Crystal & Symmetry & System & Method & Remark & Result & measured \\
\hline
K2PbSnBi2 & P3m1 & - & PET-MAD-S 1.6 (machine-learned potential) & - & lowest optical phonon at the zone centre (negative if imaginary) 29.57 cm⁻¹ & - \\
Mg5OTe4 & I-4m2 & - & r2SCAN & - & lowest optical phonon at the zone centre (negative if imaginary) 32.10 cm⁻¹; mean electronic relative permittivity 5.191; long-wavelength refractive index (mean over directions) 2.278; birefringence (extraordinary less ordinary index) 0.119 & - \\
In4NP2As & R3m & at 6 GPa & PBEsol & - & lowest optical phonon at the zone centre (negative if imaginary) 27.40 cm⁻¹ & - \\
In3GaAs2Sb2 & Amm2 & - & PET-OMat-S (machine-learned potential) & - & lowest optical phonon at the zone centre (negative if imaginary) 33.21 cm⁻¹ & - \\
Mg2RuGa3 & R-3m & - & PET-OMat-S (machine-learned potential) & - & lowest optical phonon at the zone centre (negative if imaginary) 34.54 cm⁻¹ & - \\
KNaZn2As2 & P-3m1 & - & PBEsol & - & lowest optical phonon at the zone centre (negative if imaginary) 48.41 cm⁻¹; mean lattice thermal conductivity at 300 K 2.702 W/(m K); lattice thermal conductivity across the c axis at 300 K 3.677 W/(m K); lattice thermal conductivity along the c axis at 300 K 0.751 W/(m K); mean lattice thermal conductivity at 300 K with a single isotope of each element 2.730 W/(m K) & - \\
Ti3Cu4 & I4/mmm & +1% uniaxial strain along [001], other dimensions held & EAM (force field) & doubtful: it relaxed to a cell whose proportions differ from the given one's by over 8% & lowest optical phonon at the zone centre (negative if imaginary) 96.30 cm⁻¹ & - \\
Al7P4Sb3 & R3m & - & r2SCAN & - & lowest optical phonon at the zone centre (negative if imaginary) 37.46 cm⁻¹; mean lattice thermal conductivity at 300 K 25.51 W/(m K); lattice thermal conductivity across the c axis at 300 K 32.03 W/(m K); mean lattice thermal conductivity at 300 K with a single isotope of each element 25.80 W/(m K) & - \\
Hf3TaO & Pm-3m & +4.5% uniaxial strain along [110], other dimensions held & PBEsol & - & lowest optical phonon at the zone centre (negative if imaginary) 98.60 cm⁻¹ & - \\
Bi4Sb2S3 & P-3m1 & - & r2SCAN+D3(BJ) & - & lowest optical phonon at the zone centre (negative if imaginary) -51.42 cm⁻¹ & - \\
GeSi9C2 & Pmm2 & +2.4% uniaxial strain along [100], other dimensions held & PET-MAD-S 1.6 (machine-learned potential) & - & lowest optical phonon at the zone centre (negative if imaginary) 89.42 cm⁻¹ & - \\
Hf2N2Se & P-3m1 & - & PBEsol & - & lowest optical phonon at the zone centre (negative if imaginary) 117.2 cm⁻¹; mean electronic relative permittivity 9.833; long-wavelength refractive index (mean over directions) 3.136; birefringence (extraordinary less ordinary index) 0.101 & - \\
GeO2 & I41/amd & - & r2SCAN & - & lowest optical phonon at the zone centre (negative if imaginary) 180.9 cm⁻¹ & - \\
Li3BiTe4 & Cmmm & - & HSE06 & - & lowest optical phonon at the zone centre (negative if imaginary) 40.00 cm⁻¹ & - \\
Cr2Ta2C3 & C2/m & +1% biaxial strain in the (010) plane & r2SCAN & - & lowest optical phonon at the zone centre (negative if imaginary) 123.5 cm⁻¹ & - \\
beta-Al2TiO5 & Cmcm & +1.5% biaxial strain in the (100) plane & r2SCAN & - & lowest optical phonon at the zone centre (negative if imaginary) 130.4 cm⁻¹; mean electronic relative permittivity 3.859; long-wavelength refractive index (mean over directions) 1.964 & unstrained Al2TiO5 (orthorhombic, Cmcm): refractive index 1.98 (at 589 nm, least principal value) \\
RbMgH2F & P4/mmm & - & PBEsol & - & lowest optical phonon at the zone centre (negative if imaginary) 159.4 cm⁻¹; mean electronic relative permittivity 3.120; long-wavelength refractive index (mean over directions) 1.766; birefringence (extraordinary less ordinary index) -0.098 & - \\
GaB2N2P & I-4m2 & +2.4% biaxial strain in the (001) plane & PET-OMat-S (machine-learned potential) & - & lowest optical phonon at the zone centre (negative if imaginary) 195.2 cm⁻¹ & - \\
GePb2Te3 & P-3m1 & at 2 GPa & LDA & - & lowest optical phonon at the zone centre (negative if imaginary) 19.98 cm⁻¹ & - \\
Cd2ZnSeTe2 & I-4m2 & - & PET-MAD-S 1.6 (machine-learned potential) & - & lowest optical phonon at the zone centre (negative if imaginary) 43.35 cm⁻¹ & - \\
AlB3P2Sb2 & Cmm2 & at 12 GPa & HSE06 & - & lowest optical phonon at the zone centre (negative if imaginary) 99.14 cm⁻¹ & - \\
SbTeO & I4/mmm & - & HSE06 & - & lowest optical phonon at the zone centre (negative if imaginary) -158.4 cm⁻¹ & - \\
Ba2La2Ag2SeS5 & Cm & on the lattice of Sr2La2Ag2SeS5 & PBEsol & - & lowest optical phonon at the zone centre (negative if imaginary) 35.78 cm⁻¹ & - \\
SrTiPt2Ga & I-4m2 & -1.5% biaxial strain in the (001) plane, other dimensions held & r2SCAN & - & lowest optical phonon at the zone centre (negative if imaginary) 97.16 cm⁻¹ & - \\